Compound	Space group	Method	Conventional cell volume [Å³]	Number of atoms in the cell
NbAu intermetallic	P4/mmm, #123	HSE06	34.52	2
Na2ReBr6	P42/mnm	r²SCAN+rVV10	528.5	18